First-principles data

According to PBE+D3, B3 AlP (-1% biaxial strain in the (001) plane) has a hole effective mass m_h* harmonically averaged over directions of 0.354 m_0, an E_strain of 1.660 meV atom⁻¹ and an average in-plane stress (tensile positive) of -1.306 GPa.
According to HSEsol, CsPd2AuSe4 [C2/m] has a theoretical minimum direct band gap of 1.88 eV and a ρ_calc of 6.03 g/cm^3.